{"compound": "Co6Al", "space_group": "R-3, #148", "method": "PBEsol+DMFT", "γel [mJ/(mol K²)]": 231.28}
{"compound": "Sc4Pt2PdNi", "space_group": "R-3m", "method": "PBEsol+DMFT", "γel [mJ/(mol K²)]": 14.040}
{"compound": "RuGe2Al6", "space_group": "P-62m", "method": "PBEsol+DMFT", "γel [mJ/(mol K²)]": 5.526}
{"compound": "Zr2NbIn", "space_group": "P4/mmm", "system": "(110) surface, 5.0 Å film", "method": "PBEsol+DMFT", "γel [mJ/(mol K²)]": 12.112}